First-principles data

K<sub>2</sub>LiO<sub>4</sub>V (space group No. 12), at a temperature of 300 K by DFT (r2SCAN) → frequency below which heat is carried in 100 nm grains (50%) 62 cm-1
SnVO4 (space group Cmmm), at 300 K by r2SCAN+U → frequency below which heat is carried in 100 nm grains (50%) 151 cm-1, frequency below which heat is carried in 100 nm grains (90%) 325 cm-1
KLiSe<sub>3</sub>Th (space group No. 63), at a temperature of 300 K by r2SCAN+rVV10 → frequency below which heat is carried in 100 nm grains (50%) 46 cm-1, frequency below which heat is carried in 100 nm grains (90%) 148 cm-1
Ba<sub>3</sub>O<sub>11</sub>Te<sub>4</sub> (space group No. 2), at a temperature of 300 K by DFT (r2SCAN) → frequency below which heat is carried in 100 nm grains (50%) 29 cm-1, frequency below which heat is carried in 100 nm grains (90%) 177 cm-1
GaInSSe (space group No. 164), at a temperature of 600 K by r2SCAN+rVV10 → frequency below which heat is carried in 100 nm grains (50%) 61 cm-1, frequency below which heat is carried in 100 nm grains (90%) 103 cm-1
Gd4Zr3O12 (space group P-1), at 600 K by DFT (r2SCAN) → frequency below which heat is carried in 100 nm grains (50%) 66 cm-1, frequency below which heat is carried in 100 nm grains (90%) 196 cm-1
Ca<sub>4</sub>O<sub>9</sub>Ta<sub>2</sub> (space group No. 14), at a temperature of 600 K by DFT (r2SCAN) → frequency below which heat is carried in 100 nm grains (50%) 54 cm-1, frequency below which heat is carried in 100 nm grains (90%) 283 cm-1
La6Sb4O12Se3 (space group Fd-3m), at 300 K by DFT (r2SCAN) → frequency below which heat is carried in 100 nm grains (50%) 36 cm-1, frequency below which heat is carried in 100 nm grains (90%) 135 cm-1
SrMg3TiN4 (space group Cm), at 600 K by DFT (r2SCAN) → frequency below which heat is carried in 100 nm grains (50%) 141 cm-1, frequency below which heat is carried in 100 nm grains (90%) 385 cm-1
BCa<sub>3</sub>O<sub>3</sub>P (space group No. 194), at a temperature of 600 K by DFT (r2SCAN) → frequency below which heat is carried in 100 nm grains (50%) 88 cm-1, frequency below which heat is carried in 100 nm grains (90%) 227 cm-1
Cu2FeAsO6 (space group P1), at 300 K by r2SCAN+U → frequency below which heat is carried in 100 nm grains (50%) 94 cm-1, frequency below which heat is carried in 100 nm grains (90%) 222 cm-1
Mo<sub>2</sub>O<sub>16</sub>P<sub>4</sub>Sr (space group No. 14), at a temperature of 300 K by r2SCAN+U → frequency below which heat is carried in 100 nm grains (50%) 61 cm-1, frequency below which heat is carried in 100 nm grains (90%) 231 cm-1
Ac<sub>2</sub>O<sub>2</sub>Se (space group No. 164), at a temperature of 300 K by DFT (r2SCAN) → frequency below which heat is carried in 100 nm grains (50%) 69 cm-1, frequency below which heat is carried in 100 nm grains (90%) 126 cm-1
CoLa<sub>3</sub>O<sub>6</sub> (space group No. 36), at a temperature of 300 K by r2SCAN+U → frequency below which heat is carried in 100 nm grains (50%) 54 cm-1, frequency below which heat is carried in 100 nm grains (90%) 204 cm-1
GaLaSe<sub>2</sub> (space group No. 8), at a temperature of 300 K by r2SCAN+rVV10 → frequency below which heat is carried in 100 nm grains (50%) 53 cm-1, frequency below which heat is carried in 100 nm grains (90%) 113 cm-1
AlCrO<sub>6</sub>Pd (space group No. 102), at a temperature of 300 K by DFT (r2SCAN) → frequency below which heat is carried in 100 nm grains (50%) 140 cm-1, frequency below which heat is carried in 100 nm grains (90%) 299 cm-1